Simulation summary

r2SCAN+rVV10 run on Ba₄SbAsO (Cmcm) finished: hole effective mass along the c axis = 0.29 m0, mh* along a = 0.30 m0, hole mass along the b-axis = 3.2 m0
DFT-r2SCAN run on HfNaAsSe (R3m) finished: Hf–As nearest-neighbor distance = 2.65 Å, Hf–Se nearest-neighbor distance = 2.78 Å, Na–As nearest-neighbor distance = 2.99 Å
r2SCAN+rVV10 run on Ti₅Si₄(001)/RuSb₂(101) finished: shortest nearest-neighbor distance across the interface = 2.37 Å, interface dipole potential step ΔV = -1.26 eV
DFT (LDA) run on GeIBr (C2/m) finished: mean atomic volume = 30 A^3/atom
PET-OMat-S (machine-learned potential) run on yttrium manganese tin silicide Y₂Mn₄SnSi₃ (Amm2) finished: lowest zone-center optical phonon frequency (negative if imaginary) = 100.2 cm⁻¹
r2SCAN+SOC run on In₃AsSe₃ (Cm), mobile holes (h⁺) (remark: The undoped crystal's own electrons and holes change the coefficient by 10 μV/K or more up to 10¹⁸ per cm³ at 600 K and up to 10¹⁹ at 900 K, and the second set's often at heavier doping and lower temperature too. Those values, of which some even have their sign reversed, hang on the gap, and on giving electrons and holes the same relaxation time. r2SCAN usually makes a gap too narrow. HSE06 gives these bands a gap of 0.91 eV) finished: S (300 K, doping 1e+18 cm⁻³) = 600 uV/K, S (300 K, doping 1e+19 cm⁻³) = 402 uV/K, S (300 K, doping 1e+20 cm⁻³) = 205 uV/K, S (300 K, doping 1e+21 cm⁻³) = 34 uV/K
DFT-r2SCAN run on zincite (ZnO), F_O-Na_Zn associate finished: lowest energy found relative to the nearest-neighbour configuration for defects 3.23 Å apart in charge state 0 = 0.52 eV, lowest energy found relative to the nearest-neighbour configuration for defects 3.79 Å apart in charge state 0 = 0.55 eV, lowest energy found relative to the nearest-neighbour configuration for defects 4.57 Å apart in charge state 0 = 0.54 eV
DFT-r2SCAN run on Hf-Ga compound HfGa (Pbcm) finished: volume-normalised absorption cross-section of a small spherical particle in water over 400–700 nm = 14 μm²/μm³, volume-normalised absorption cross-section of a small spherical particle in water over 700–1350 nm = 4.4 μm²/μm³